Simulation summary

Q: What does r2SCAN+rVV10 give for the (010) surface of Ba2GeTe2Se2 [P21/m]?
A: The surface formation energy is 0.4 J m⁻².

Q: What does r²SCAN give for AlZn3Sr4 [Pmm2]?
A: The bulk elastic modulus is 28 GPa.

Task: estimate the r2SCAN + spin-orbit coupling result for Fe5Pt6Ge [Immm].
Answer: spin magnetization 1.23 T

Task: estimate the r²SCAN result for FeW2 [I4/mcm].
Answer: plasma frequency ω_p 2.99 eV, v_F,rms 2.76 ×10⁵ m/s, λ × ρ_0 15.7 ×10⁻¹⁶ Ω m², ħω_p,min 2.95 eV, largest principal value of ω_p 3.06 eV and product of bulk resistivity and mean free path (ρ_0λ) along the optimal axis 15.6 ×10⁻¹⁶ Ω m²

Q: What does r2SCAN+rVV10 give for NiRb2P2 [Cmcm]?
A: The EFG V_zz (Ni) is -3.98 ×10²¹ V/m², the Ni-site field-gradient asymmetry parameter is 0.28, the magnitude of the Ni quadrupole coupling constant is 15.6 MHz, the highest-frequency Ni NQR line is 7.89 MHz, the EFG V_zz (P) is 6.21 ×10²¹ V/m² and the P-site field-gradient asymmetry parameter is 0.18.

Q: What does HSE06+D3 give for CsSbO3 [R-3]?
A: The magnetic moment per atom is 0.0 Bohr magnetons per atom.

Q: What does r²SCAN give for Co4Mg3Ge3 [P4/nmm]?
A: The E_f is -0.2 eV/atom.

Q: What does r2SCAN and r2SCAN+rVV10 give for Al2Ag2Te3Se [C2] (remark: signs depend on the cell's orientation)?
A: The electrooptic constant r43 is -2.85 pm/V, the electrooptic constant r32 is -2.84 pm/V, the electrooptic constant r63 is -2.28 pm/V, the electrooptic constant r12 is 2.19 pm/V, the electrooptic constant r52 is -2.11 pm/V and the electrooptic constant r61 is 2.00 pm/V.

Q: What does r²SCAN give for Cs2U2O16Se3 [P-421m]?
A: The E_f is -1.9 eV/atom.

Task: estimate the r²SCAN result for Ta14WRu [Cmmm].
Answer: Im ε_inter at ħω = 3 eV 16 and Im ε_inter at ħω = 5 eV 14

Task: estimate the r²SCAN result for NbCo3Al2 [P4/mmm] (at 20 GPa).
Answer: lowest zone-center optical phonon frequency (negative if imaginary) 156.3 cm^-1

Q: What does r²SCAN give for MnCu2AgSe4 [I-42m] (remark: metallic, and in good metals electrons carry most of the heat)?
A: The Pugh's ductility index (B/G) is 5.58, the speed of longitudinal sound waves is 3.66 km s⁻¹, the transverse sound velocity is 1.39 km s⁻¹, the Debye sound velocity v_D is 1.58 km s⁻¹, the θ_Debye is 167 K and the minimum lattice thermal conductivity κ_min is 0.45 W/m-K.

Q: What does PET-OMat-S (machine-learned potential) give for NbScC2 [P63/mmc]?
A: The atomic volume is 12 Å^3/atom.

Q: What does r²SCAN give for CuIr2B [Cmcm]?
A: The rigidity modulus is 99.7 GPa, the elastic modulus is 266 GPa, the transverse contraction ratio is 0.33, the density is 16.1 g/cm³, the incompressibility K is 257 GPa and the universal anisotropy factor A_U is 1.0.

Q: What does r2SCAN+rVV10 give for NiMg2Si [P63/mmc]?
A: The computed band gap is 0.0 eV.

Q: What does r²SCAN give for NiLaGe3 [I4mm]?
A: The lightness (L*) is 81, the CIELAB a* (+ red, − green) is 0.00, the b* is 4 and the CIELAB chroma is 4.

Q: What does r²SCAN give for Na2CuCO7S [P21/m]?
A: The energy above the hull (EAH) is 32 meV atom⁻¹, the energy of cohesion is 4.64 eV/atom and the density is 2.88 g/cm³.

Task: estimate the r2SCAN+rVV10 result for Ca4PSe2Br [P2/m].
Answer: d_NN(Ca–P) 2.84 Å, d_NN(Ca–Se) 2.87 Å and d_NN(Ca–Br) 3.00 Å

Task: estimate the PBEsol result for CuBiO2 [R-3m].
Answer: density 7.412 g/cm³, average nearest-neighbour interatomic distance 1.943 Å, unit cell dimension a 3.709 Å, cell parameter along the c axis 17.18 Å and average distance from the Bi site to its 6 nearest neighbors 2.394 Å

Task: estimate the PBEsol+DMFT result for AlFeGe(001) [P4/nmm] (film 5.5 angstroms in thickness).
Answer: largest long-lived d-shell local moment in the paramagnetic state 0.248 μB, maximum equal-time d-shell moment 1.646 μB and quasiparticle mass enhancement 1.274

Q: What does r²SCAN give for Ga2IrNi9 [P4/mmm]?
A: The lightness (L*) is 86, the CIELAB a* (+ red, − green) is 0.00, the b* is 3 and the CIELAB chroma is 3.

Task: estimate the ωB97X result for GaSr2O3Br [P4/nmm] (at a pressure of 9 GPa).
Answer: computed band gap 9.6 eV

Task: estimate the r2SCAN+U result for TaCrBa2O6 [Fm-3m].
Answer: computed band gap 2.8 eV

Task: estimate the r²SCAN result for Mg3Ag5F12 [P-62m].
Answer: bulk elastic modulus 78 GPa

Q: What does r²SCAN give for CoDySi2 [Cmcm] (remark: metallic, and in good metals electrons carry most of the heat)?
A: The Pugh's ductility index (B/G) is 2.04, the speed of longitudinal sound waves is 5.57 km s⁻¹, the transverse sound velocity is 3.03 km s⁻¹, the Debye sound velocity v_D is 3.38 km s⁻¹, the θ_Debye is 400 K and the minimum lattice thermal conductivity κ_min is 1.0 W/m-K.

Task: estimate the r2SCAN+U result for ZnCoGe2O6 [P-1].
Answer: bulk elastic modulus 109 GPa

Task: estimate the HSE06 result for Y2LaN3 [P61].
Answer: computed band gap 1.9 eV

Q: What does r²SCAN give for Cu4CaP2 [R-3m]?
A: The lowest zone-center optical phonon frequency (negative if imaginary) is 78.70 cm^-1.

Task: estimate the PET-OMat-S (machine-learned potential) result for Pd2CuZn [C2/m].
Answer: E_f -0.3 eV/atom

Q: What does r²SCAN give for LaCa2Si4 [Immm]?
A: The avg. Bader charge (Ca) is 1.32 e, the avg. Bader charge (La) is 1.35 e and the avg. Bader charge (Si) is -1.00 e.

Task: estimate the r²SCAN result for SnInPt2Sr [P4/nmm].
Answer: average Bader volume of Sr 19.3 Å3, average Bader volume of Pt 27.8 Å3, average Bader volume of In 20.9 Å3 and average Bader volume of Sn 20.6 Å3

Task: estimate the PBEsol result for Mg4Na2Cs2Sb3As [I4mm].
Answer: E_f -0.5 eV/atom